Ba2Mg3Ga [R-3m, #166]; r²SCAN; shear modulus 15.9 GPa; elastic modulus (E) 39.8 GPa; Poisson's ratio 0.25; ρ 3.72 g/cc; K 26.4 GPa; universal anisotropy index (5G_V/GR + KV/KR − 6) 0.04
CuAsSe [Pnma, #62]; r²SCAN; shear modulus 27 GPa; elastic modulus (E) 71 GPa
Mg5Pt4Au [P4/mmm, #123]; r²SCAN; shear modulus 57.3 GPa; elastic modulus (E) 149 GPa; Poisson's ratio 0.30; ρ 11.5 g/cc; K 125 GPa; universal anisotropy index (5G_V/GR + KV/KR − 6) 0.94
CsAgUTe3 [Cmcm, #63]; r2SCAN+rVV10; shear modulus 15.4 GPa; elastic modulus (E) 38.2 GPa; Poisson's ratio 0.24; ρ 6.68 g/cc; K 23.3 GPa; universal anisotropy index (5G_V/GR + KV/KR − 6) 0.86
Li2CuW2O8 [P-1, #2]; r2SCAN+U; shear modulus 53 GPa; elastic modulus (E) 134 GPa
LaMnAl4 [Pmma]; r²SCAN; shear modulus 57.9 GPa; elastic modulus (E) 137 GPa; Poisson's ratio 0.18; ρ 4.42 g/cc; K 72.0 GPa; universal anisotropy index (5G_V/GR + KV/KR − 6) 0.25
LiCu2Si [Fm-3m, #225]; r²SCAN; shear modulus 63.1 GPa; elastic modulus (E) 161 GPa; Poisson's ratio 0.27; ρ 5.81 g/cc; K 117 GPa; universal anisotropy index (5G_V/GR + KV/KR − 6) 2.5
ZnAl2SnN4 [I-4]; r²SCAN; shear modulus 99 GPa; elastic modulus (E) 252 GPa
C2H6MgO6 [Pbca]; r2SCAN+rVV10; shear modulus 21.6 GPa; elastic modulus (E) 55.6 GPa; Poisson's ratio 0.29; ρ 1.92 g/cc; K 36.9 GPa; universal anisotropy index (5G_V/GR + KV/KR − 6) 2.1
Sr2Y4Sb3N2 [I4/mmm, #139]; r2SCAN+rVV10; shear modulus 44.0 GPa; elastic modulus (E) 109 GPa; Poisson's ratio 0.24; ρ 5.38 g/cc; K 67.3 GPa; universal anisotropy index (5G_V/GR + KV/KR − 6) 0.55
Ba2SmCu3O7 (Sm123) [Pmmm, #47]; r²SCAN; shear modulus 64.9 GPa; elastic modulus (E) 166 GPa; Poisson's ratio 0.28; ρ 6.91 g/cc; K 122 GPa; universal anisotropy index (5G_V/GR + KV/KR − 6) 0.37
AlPS4 (aluminium thiophosphate) [P-42c, #112]; r2SCAN+rVV10; shear modulus 10.9 GPa; elastic modulus (E) 27.7 GPa; Poisson's ratio 0.27; ρ 2.14 g/cc; K 16.0 GPa; universal anisotropy index (5G_V/GR + KV/KR − 6) 5.5